## non-crystalline As-S-In (38 at.% S and 18 at.% In, balance As)
r²SCAN results
remark: a learned potential made the glass
DC dielectric constant: 15.271

## GaAs, nearest-neighbor S_As–v_Ga pair
r²SCAN results
remark: v_Ga can rearrange into a lower defect
Eb for (S_As-v_Ga)^{0} from S_As^{+1} + v_Ga^{-1} (positive = bound): 0.94 eV
Eb for (S_As-v_Ga)^{-1} from S_As^{+1} + v_Ga^{-2} (positive = bound): 1.19 eV
Eb for (S_As-v_Ga)^{-2} from S_As^{+1} + v_Ga^{-3} (positive = bound): 1.39 eV

## amorphous SiO2/largely crystalline HfO2 with an oxide layer of 75% Ta and 25% Pr
r²SCAN results
remark: a learned potential made the glass
Vt shift: -0.260 V
increase in stack thickness: 3.179 Å
excess energy per cation over the crystalline oxide: -0.070 eV

## RhSb3S8 (R-3m, no. 166)
r2SCAN+rVV10 results
rms vibrational amplitude of rhodium in the c direction at 298 K: 0.109 Å
298 K rms displacement ⟨u_⊥c²⟩^(1/2) of rhodium atoms: 0.081 Å
rms vibrational amplitude of antimony in the c direction at 298 K: 0.133 Å
298 K rms displacement ⟨u_⊥c²⟩^(1/2) of antimony atoms: 0.088 Å
rms vibrational amplitude of sulfur in the c direction at 298 K: 0.119 Å
298 K rms displacement ⟨u_⊥c²⟩^(1/2) of sulfur atoms: 0.111 Å

## Cu4Pb4TeSSe4 (P-1, no. 2), -1.2% isotropic strain within the (100) plane
GGA-PBEsol results
E_strained − E_unstrained: 1.017 meV per atom
average of the two in-plane principal stresses (tension taken as positive): -0.573 GPa

## TcBi2CaO6 (P21/c, no. 14)
r²SCAN results
avg. Bader vol. (Ca): 11.3 Å³
avg. Bader vol. (Bi): 17.8 Å³
avg. Bader vol. (Tc): 10.6 Å³
avg. Bader vol. (O): 13.2 Å³

## CrMnBa2O6 (C2/m, no. 12)
r2SCAN+U results
fully spin-polarised energy range at the top of the valence band: 0.61 eV
onset of opposite-spin states above the bottom of the conduction band: 1.24 eV

## Zn5Dy (P6/mmm, no. 191)
r²SCAN results
remark: metallic, and in good metals electrons carry most of the heat
Wiedemann–Franz estimate of κe at T = 300 K: 42 W m⁻¹ K⁻¹
ratio of bulk modulus to shear modulus: 1.64
compressional wave velocity: 4.53 km s⁻¹
shear wave velocity: 2.63 km s⁻¹
average sound velocity: 2.91 km s⁻¹
θD: 341 K
minimum phonon thermal conductivity: 0.84 W m⁻¹ K⁻¹